Calculated properties

TiZrO in #156 / GGA-PBEsol / cell volume V (Z = 1) 41.55 Å³ / volume per atom 13.85 Å³
TaRh$_{8}$ in #139 / r2SCAN meta-GGA / cell volume V (18 atoms) 254.7 Å³
Fe$_{7}$InCN in #129 / GGA-PBEsol / cell volume V 210.6 Å³ / number of atoms in the cell 20
MgNbZnNi in #216 / LAK / cell volume V 247.7 Å³ / number of formula units Z 4
KHS in I4mm / r2SCAN meta-GGA / cell volume V 151.4 Å³ / number of atoms in the cell 6 / volume per atom 25.23 Å³
AlN in P-6m2 / PBE+D3(BJ) / cell volume V 17.55 Å³ / number of formula units Z 1
Al$_{2}$VO$_{4}$ in #91 / r2SCAN meta-GGA / cell volume V 266.3 Å³ / number of formula units Z 4
Ba2SrSn3O9 in P4/mmm / GGA-PBE / cell volume V (Z = 1) 216.4 Å³
Fr$_{2}$Ga$_{2}$Bi$_{2}$O in #12 / BEEF-vdW / cell volume V (Z = 2) 505.7 Å³ / volume per atom 36.12 Å³
Sc7BN8 in Cmmm / PET-OMAD-S (machine-learned potential) / cell volume V 338.3 Å³ / number of formula units Z 2
VFePtPd in I-4m2 / SevenNet-l3i5 (machine-learned potential) / cell volume V 110.3 Å³ / number of formula units Z 2
Rb$_{2}$YScSe$_{2}$S$_{2}$ in #10 / HSE06 hybrid DFT / cell volume V (Z = 1) 220.4 Å³
Cd$_{4}$Cu$_{2}$S$_{5}$O in #12 / MACE-MPA-0 (machine-learned potential) / cell volume V (Z = 2) 443.2 Å³ / volume per atom 18.47 Å³
diamond (carbon) / AM05 / cell volume V 44.84 Å³ / number of atoms in the cell 8 / volume per atom 5.606 Å³
LiCaCuZrF8 in I-4 / HSE06 hybrid DFT / cell volume V (24 atoms) 295.4 Å³
monoclinic iron(III) arsenate / r2SCAN+rVV10 / cell volume V (Z = 4) 295.2 Å³
SrBaSSe in #160 / r2SCAN meta-GGA / cell volume V (hexagonal axes) 383.8 Å³ / number of formula units Z 3
Pb4SeS2Te in Cmmm / GGA-PBEsol / cell volume V 454.0 Å³ / number of formula units Z 2
Li$_{4}$TiSnN$_{4}$ in #12 / r2SCAN+D3(BJ)-ATM / cell volume V (Z = 2) 185.4 Å³ / volume per atom 9.268 Å³
TaGa3 in I4/mmm / r2SCAN meta-GGA / cell volume V (8 atoms) 124.4 Å³ / volume per atom 15.55 Å³
In$_{5}$GaAl$_{2}$N$_{6}$Sb$_{2}$ in #6 / r2SCAN meta-GGA / cell volume V 274.5 Å³ / number of formula units Z 1 / volume per atom 17.16 Å³
Mg$_{3}$Ga in #221 / DFT-LDA / cell volume V 76.70 Å³ / number of atoms in the cell 4
TaW$_{4}$ZrN$_{6}$ in #187 / MACE-MPA-0 (machine-learned potential) / cell volume V 125.4 Å³ / number of formula units Z 1 / volume per atom 10.45 Å³
NbVW$_{2}$ in #123 / HSE12 / cell volume V (Z = 1) 61.83 Å³ / volume per atom 15.46 Å³